DFT (r2SCAN) predicts that Mg2WRe2O12 (space group C2/c) has a unit cell volume (Z = 4) of 1205 Å³.
DFT (PBEsol) gives Na2TlGaSe6 (space group Cm) a conventional cell volume of 505.6 Å³ and a number of formula units Z of 2.
DFT (r2SCAN) predicts that tetragonal BaTiO3 (space group P4mm) has a cell volume V of 64.90 Å³ and a number of atoms in the cell of 5.
PET-OMAD-S (machine-learned potential) gives Pd3In (space group Pm-3m) a unit cell volume of 62.55 Å³ and a number of atoms in the cell of 4.